La5Sn3I (P63/mcm) by DFT-PBEsol → volume of the conventional unit cell 562.7 Å³, number of formula units Z 2
tetragonal VNi (No. 129) by DFT-r2SCAN → volume of the conventional unit cell 47.18 Å³, number of atoms in the cell 4
cubic InPb (No. 221) by DFT-r2SCAN → volume of the conventional unit cell (Z = 1) 57.57 Å³, volume per atom 28.78 Å³
wurtzite GaAs (P63mc) by DFT-PBE → volume of the conventional unit cell 95.91 Å³, number of formula units Z 2, volume per atom 23.98 Å³
tetragonal TiCuGe (No. 129) by SevenNet-l3i5 (machine-learned potential) → volume of the conventional unit cell 89.26 Å³, number of atoms in the cell 6
orthorhombic HfTaMo2C4 (No. 58) by DFT-r2SCAN → volume of the conventional unit cell (Z = 2) 174.9 Å³
rhombohedral Bi2AsTe (No. 166) by DFT (LDA) → volume of the conventional unit cell (hexagonal axes) 350.2 Å³, number of formula units Z 3, volume per atom 29.18 Å³
Cd6S3Se2Te (P3m1) by Stillinger-Weber (force field) → volume of the conventional unit cell (Z = 1) 325.7 Å³